1. Im-3m Fe(110) on F-43m GaN(110), fit 2: r2SCAN+rVV10 shortest distance across the interface 1.90 Å, potential step due to the interface dipole 0.780 eV
2. hexagonal PdTe(10-10)/cubic RuSi(110) junction: r2SCAN+rVV10 shortest distance across the interface 2.32 Å, potential step due to the interface dipole -0.252 eV
3. F-43m CdSe(100) on F-43m InP(100), fit 2: r2SCAN+rVV10 minimum film–substrate interatomic distance 2.50 Å
4. P-4m2 AlInAs2(001) [zincblende (100)] on Fd-3m Si(100): r2SCAN+rVV10 shortest distance across the interface 2.45 Å, potential step due to the interface dipole -0.672 eV